Computed values

SrBeI4 (I41/a) by DFT (r2SCAN) → volume per atom 36 Å³ per atom
film of Sr5Ge3 on β-Ga2O3(100) by r²SCAN with HSE06 band edges (remark: this method failed its lab check) → n-SBH -0.07 eV, p-SBH 4.25 eV